First-principles data

Crystal	Symmetry	System	Method	Result
BaCaMgF6	P-31c	(10-10) surface, ending in Mg (out of CaMg) over 2 F, 2 F, Ca (out of CaMg) and 2 F	r2SCAN	vertical relaxation of surface magnesium (negative towards the centre of the slab) -0.32 Å
CuBSe2	C2/m	(110) surface, ending in half a plane of Cu over Se	r2SCAN	vertical relaxation of surface copper (negative towards the centre of the slab) -1.18 Å
melilite-type barium magnesium disilicate	-	(100)-oriented surface, top layer O, then Ba	r2SCAN	vertical relaxation of surface oxygen (negative towards the centre of the slab) 0.03 Å
ZnO	F-43m	(110) surface, ending in ZnO over ZnO	r2SCAN	vertical relaxation of surface zinc (negative towards the centre of the slab) -0.23 Å; vertical relaxation of surface oxygen (negative towards the centre of the slab) 0.00 Å
TbIr2Si2	I4/mmm	(103) surface, ending in Ir over Si	r2SCAN	vertical relaxation of surface iridium (negative towards the centre of the slab) -0.29 Å
Mg2PdGa2	C2/m	(010)-oriented surface, top layer Mg2PdGa2, then Mg2PdGa2	r2SCAN	vertical relaxation of surface gallium (negative towards the centre of the slab) 0.25 Å; vertical relaxation of surface palladium (negative towards the centre of the slab) -0.01 Å
Ag2CdGeS4	Pna21	(110)-oriented surface, top layer S, then Ag3GeS	r2SCAN	vertical relaxation of surface sulfur (negative towards the centre of the slab) 0.32 Å
alpha-sodium ferrite	R-3m	(10-11)-oriented surface, top layer half a plane of Na, then O	r²SCAN+U	vertical relaxation of surface sodium (negative towards the centre of the slab) 0.06 Å
NbVF6	P-1	(101)-oriented surface, top layer half a plane of F, then F	r²SCAN+U	vertical relaxation of surface fluorine (negative towards the centre of the slab) -0.12 Å
Ga2SbAs	I-42d	(101)-oriented surface, top layer half a plane of Ga, then Sb	r²SCAN+rVV10	vertical relaxation of surface gallium (negative towards the centre of the slab) -1.03 Å
HfRuIrGa	F-43m	(100)-oriented surface, top layer half a plane of RuIr, then HfGa	r2SCAN	vertical relaxation of surface ruthenium (negative towards the centre of the slab) -0.26 Å; vertical relaxation of surface iridium (negative towards the centre of the slab) -0.28 Å
MgB9N	R-3m	(0001)-oriented surface, top layer Mg, then 3 B	r2SCAN	vertical relaxation of surface magnesium (negative towards the centre of the slab) -0.08 Å
lanthanum rhodate	Pnma	(100)-oriented surface, top layer 2 O, then La	r2SCAN	vertical relaxation of surface oxygen (negative towards the centre of the slab) -0.17 Å
Sc4Pd3Cu	P4/mmm	(100)-oriented surface, top layer half a plane of Sc, then Pd3Cu	r2SCAN	vertical relaxation of surface scandium (negative towards the centre of the slab) -0.20 Å
X2-Er2SiO5	C2/c	(20-1) surface, ending in O over O	r2SCAN	vertical relaxation of surface oxygen (negative towards the centre of the slab) -0.42 Å
Ba3Au2	R-3	(10-11)-oriented surface, top layer BaAu, then Ba	r2SCAN	vertical relaxation of surface barium (negative towards the centre of the slab) -0.10 Å; vertical relaxation of surface gold (negative towards the centre of the slab) -0.30 Å
WFeP8	P-31c	(11-20)-oriented surface, top layer P, then P and P	r2SCAN	vertical relaxation of surface phosphorus (negative towards the centre of the slab) 0.01 Å
Mn3Sn2	Pnma	(101)-oriented surface, top layer Sn, then 2 Mn	r2SCAN	vertical relaxation of surface tin (negative towards the centre of the slab) 0.03 Å
ScMn2BC	Cmcm	(100) surface, ending in ScMn2BC over ScMn2BC	r2SCAN	vertical relaxation of surface carbon (negative towards the centre of the slab) 0.06 Å; vertical relaxation of surface manganese (negative towards the centre of the slab) 0.09 Å; vertical relaxation of surface boron (negative towards the centre of the slab) -0.25 Å; vertical relaxation of surface scandium (negative towards the centre of the slab) -0.25 Å
Co3Ni	Pm-3m	(111)-oriented surface, top layer Co3Ni, then Co3Ni	r2SCAN	vertical relaxation of surface cobalt (negative towards the centre of the slab) -0.07 Å; vertical relaxation of surface nickel (negative towards the centre of the slab) 0.01 Å
BaMg2(PO4)2	R-3	(0001) surface, ending in half a plane of Ba over O	r2SCAN	vertical relaxation of surface barium (negative towards the centre of the slab) -0.47 Å
TlBe2(BO3)F2	R32	(01-12)-oriented surface, top layer F, then Be	r2SCAN	vertical relaxation of surface fluorine (negative towards the centre of the slab) -0.32 Å
BaMg2Si2	I4/mmm	(001)-oriented surface, top layer half a plane of Ba, then Si	r2SCAN	vertical relaxation of surface barium (negative towards the centre of the slab) 0.02 Å
Th2AlH4	I4/mcm	(310)-oriented surface, top layer H, then Th	r2SCAN	vertical relaxation of surface hydrogen (negative towards the centre of the slab) -0.01 Å